Calculated properties

r2SCAN predicts that orthorhombic intermetallic NbPd6Au5 [No. 65] has a calculated band gap of 0.00 eV.
r2SCAN gives hexagonal AuB2Nb4S [No. 187] a calculated band gap of 0.00 eV.
r2SCAN gives Ti7Al [P-6m2] a calculated band gap of 0.00 eV.
an optimally tuned hybrid with spin-orbit coupling predicts that tetragonal zinc gallium tin phosphide ZnGa2SnP4 [No. 121] has a calculated band gap of 2.06 eV.
QSGW gives orthorhombic CS2 [No. 64] a calculated band gap of 6.50 eV.
HSE06 predicts that a randomly substituted solid solution of Y4.5Sc1.5WO12 [No. 148] has a calculated band gap of 4.66 eV.
HSE06 gives monoclinic calcium cerium plutonium phosphide Ca3Ce2PuP6 [No. 12] a calculated band gap of 0.80 eV.
SCAN+rVV10 predicts that a trigonal MgPb2SSe2(11-20) slab [No. 156] (4.1 Å thick film) has a calculated band gap of 2.45 eV.
HSE06 gives monoclinic lithium silver gallium bromide LiAgGaBr5 [No. 15] a calculated band gap of 3.88 eV.
HSE06 predicts that BaSr7Cu2Co6O24 [Amm2] has a calculated band gap of 0.00 eV.
HSE06 predicts that rhombohedral europium tin bromide EuSn2Br6 [No. 166] has a calculated band gap of 1.59 eV.
HSE06 predicts that cubic intermetallic ScAuPb [No. 216] has a calculated band gap of 0.20 eV.
LDA gives InSeCl7 [P1] (at 3 GPa) a calculated band gap of 2.77 eV.
r2SCAN gives anatase (O2Ti) a calculated band gap of 2.53 eV. Measurements on it find a band gap of 3.2 eV (anatase).
HSE06 predicts that cubic barium manganese iridium oxide Ba2MnIrO6 [No. 225] has a calculated band gap of 0.82 eV.
r2SCAN predicts that tetragonal intermetallic ScHf2Ni9 [No. 123] has a calculated band gap of 0.00 eV.